DFT results

Cr2VO5 [I41/amd]; r2SCAN+U; Js 0.86 T
Co3ZnGa2 [P4/mmm], (001) surface, ending in half a plane of Zn over Co; r2SCAN; surface energy σ 2.06 J m-2
Ba3TiNb4O15 [Pc]; r2SCAN shifted to the HSE06 gap; refractive index (589 nm, 39° from c) 2.22; nb(589 nm) 2.25; index of refraction at 39° to the a-axis for a wavelength of 589 nm 2.26; vs measured: Ba3TiNb4O15 (tetragonal tungsten bronze, P4bm): refractive index = 2.332 (single crystal, at 589.3 nm, in the basal plane, least-beam deviation)
Pm-3m YZn(110) on F-43m GaAs(110); r2SCAN+rVV10 with HSE06 band edges (remark: this method failed a lab check: a barrier's change between two metals on one substrate); electron Schottky barrier 0.507 eV; hole Schottky barrier 0.799 eV
TlCr5Se8 [C2/m]; r2SCAN; hull distance 0.0 meV per atom; E_coh 3.66 eV atom⁻¹; D_calc 5.98 g/cc; ΔEf with SOC -0.812 eV atom⁻¹
Ce2MgN2Se2 [C2/m]; r2SCAN; electron DOS mass mde 18 m_0; NC (300 K) 2e+21 cm^-3; energy offset of the second conduction band from the first 0.00 eV; hole effective mass 0.69 m_0; density-of-states mass md* for holes 0.87 m_0; effective density of states in the valence band at 300 K 2e+19 cm^-3
PtCu2Au6 [C2/m]; r2SCAN; electric field gradient Vzz at Cu 0.87 ×10²¹ V/m²; electric field gradient asymmetry η at the copper nucleus 0.22; magnitude of the Cu quadrupole coupling constant 4.64 MHz; highest Cu NQR frequency 2.34 MHz
Ca8Ir [Fm-3m]; LDA (remark: doubtful: it includes the strain energy of another functional's geometry); ΔEf -0.10 eV atom⁻¹